Simulation summary

scandium tungsten oxide Sc6WO12 (No. 148); HSE06; a-axis lattice thermal conductivity at 300 K (BTE, HSE06): 5.23 W m⁻¹ K⁻¹; phononic thermal conductivity κph parallel to the crystallographic b axis at 300 K from the BTE at the HSE06 level: 5.23 W m⁻¹ K⁻¹; HSE06 κph(300 K) along the crystallographic c axis from the Peierls–Boltzmann equation: 6.73 W m⁻¹ K⁻¹; HSE06 BTE mean free path Λ50 at 50% thermal conductivity accumulation at 300 K: 47.7 nm; mean phonon thermal conductivity κph at 300 K for isotopically pure material (Boltzmann transport, HSE06): 5.74 W m⁻¹ K⁻¹; HSE06-BTE ratio of four-phonon to total scattering for heat-conducting modes at T = 300 K: 6.7 %
magnesium orthovanadate (No. 64); HSE06; a-axis lattice thermal conductivity at 300 K (BTE, HSE06): 7.19 W m⁻¹ K⁻¹; phononic thermal conductivity κph parallel to the crystallographic b axis at 300 K from the BTE at the HSE06 level: 7.32 W m⁻¹ K⁻¹; HSE06 κph(300 K) along the crystallographic c axis from the Peierls–Boltzmann equation: 8.69 W m⁻¹ K⁻¹; HSE06 BTE mean free path Λ50 at 50% thermal conductivity accumulation at 300 K: 40.4 nm; mean phonon thermal conductivity κph at 300 K for isotopically pure material (Boltzmann transport, HSE06): 7.77 W m⁻¹ K⁻¹; HSE06-BTE ratio of four-phonon to total scattering for heat-conducting modes at T = 300 K: 3.9 %
ordered Ge0.25Si0.75 (No. 166); HSE06; a-axis lattice thermal conductivity at 300 K (BTE, HSE06): 75.63 W m⁻¹ K⁻¹; phononic thermal conductivity κph parallel to the crystallographic b axis at 300 K from the BTE at the HSE06 level: 75.63 W m⁻¹ K⁻¹; HSE06 κph(300 K) along the crystallographic c axis from the Peierls–Boltzmann equation: 46.95 W m⁻¹ K⁻¹; HSE06 BTE mean free path Λ50 at 50% thermal conductivity accumulation at 300 K: 447.2 nm; mean phonon thermal conductivity κph at 300 K for isotopically pure material (Boltzmann transport, HSE06): 76.03 W m⁻¹ K⁻¹; HSE06-BTE ratio of four-phonon to total scattering for heat-conducting modes at T = 300 K: 7.0 % [lab value: Ge0.25Si0.75 (alloy, amorphous): thermal conductivity 0.76 W/(m K) (298 K, cross-plane, sputtered film), thermal conductivity 0.76 W/(m K) (film, differential 3-omega)]
corundum-type Mg4Ta2O9 (P-3c1); HSE06; a-axis lattice thermal conductivity at 300 K (BTE, HSE06): 6.86 W m⁻¹ K⁻¹; phononic thermal conductivity κph parallel to the crystallographic b axis at 300 K from the BTE at the HSE06 level: 6.86 W m⁻¹ K⁻¹; HSE06 κph(300 K) along the crystallographic c axis from the Peierls–Boltzmann equation: 7.93 W m⁻¹ K⁻¹; HSE06 BTE mean free path Λ50 at 50% thermal conductivity accumulation at 300 K: 57.5 nm; mean phonon thermal conductivity κph at 300 K for isotopically pure material (Boltzmann transport, HSE06): 7.26 W m⁻¹ K⁻¹; HSE06-BTE ratio of four-phonon to total scattering for heat-conducting modes at T = 300 K: 3.5 %